Calculated properties

r²SCAN predicts that orthorhombic Sr₂RhPdAl₄ [Amm2] has a cell volume of 357.0 Å³, a number of atoms in the cell of 16 and a volume per atom of 22.31 Å³.

PBEsol+U gives ZnN2 [C2/m] a cell volume (Z = 2) of 79.93 Å³.

LDA predicts that trigonal LiNbO₃ has a cell volume (hexagonal axes, Z = 6) of 304.5 Å³.

r²SCAN gives cubic Rb₂Cd₂Be₃F₁₂ [P2₁3] a cell volume of 1124 Å³ and a number of atoms in the cell of 76.

r²SCAN gives orthorhombic NaZn₂InTe₄ [Pmn2₁] a cell volume of 529.9 Å³, a number of formula units Z of 2 and a volume per atom of 33.12 Å³.

CHGNet 0.3.0 (machine-learned potential) gives alpha-Ti [P63/mmc] a cell volume (2 atoms) of 34.87 Å³.

PET-OMat-S (machine-learned potential) predicts that tetragonal TaRuW₂Mo₂ [I4/mmm] has a cell volume of 384.5 Å³ and a number of atoms in the cell of 24.

r2SCAN+rVV10 gives trigonal Ca₂ZnF₆ [P-31m] a cell volume of 120.6 Å³, a number of atoms in the cell of 9 and a volume per atom of 13.40 Å³.

vdW-DF-cx gives tetragonal CrCu₂Pd [P4/mmm] a cell volume (4 atoms) of 52.15 Å³ and a volume per atom of 13.04 Å³.

r²SCAN gives orthorhombic SrMgAg [Pnma] a cell volume of 334.1 Å³ and a number of atoms in the cell of 12.

r²SCAN predicts that rhombohedral MgLaAgAu [R3m] has a cell volume (hexagonal axes, Z = 3) of 283.9 Å³.

r²SCAN predicts that tetragonal Ti₅MoAl₂ [I4/mmm] has a cell volume (16 atoms) of 261.3 Å³.

PET-OMAD-S (machine-learned potential) gives rock-salt MgSe a cell volume (8 atoms) of 161.6 Å³.

MACE-MPA-0 (machine-learned potential) predicts that Ni3Ag2Cu3Al4 [P3m1] has a cell volume of 160.8 Å³ and a number of formula units Z of 1.

r2SCAN+U predicts that orthorhombic PrNiO₃ [Pnma] has a cell volume of 225.0 Å³ and a number of formula units Z of 4.

PET-OMAD-S (machine-learned potential) predicts that tetragonal LuRuZn₂ [I4/mmm] has a cell volume (Z = 2) of 126.0 Å³ and a volume per atom of 15.74 Å³.